Simulation summary

Formula & Symmetry & Theory & Remark & Magnetic moment [μB/formula unit] \\
\hline
LiSi$_2$N$_3$ & Cmc2$_1$ & r2SCAN+rVV10 & - & 0.00 \\
aurivilliusite (Hg$_2$OI) & - & r2SCAN+rVV10 & - & 0.00 \\
Ru$_3$Au$_5$ & P$\bar{3}$m1 & r2SCAN meta-GGA & - & 0.00 \\
TiAg$_5$Hg & P2/m & r2SCAN meta-GGA & the magnetic order is undecided & 0.00 \\